Simulation summary

Formula & Space group & Theory & Remark & Result \\
\hline
MnFe4Co3 & Pmm2 & hybrid DFT (HSE06) & doubtful: it relaxed to a cell whose proportions differ from the given one's by over 8% & unit-cell volume (8 atoms) 98.02 Å³; volume per atom 12.25 Å³ \\
SnHfSr$_2$O$_6$ & Fm$\bar{3}$m & DFT-PBEsol & - & unit-cell volume 542.4 Å³; number of atoms in the cell 40; volume per atom 13.56 Å³ \\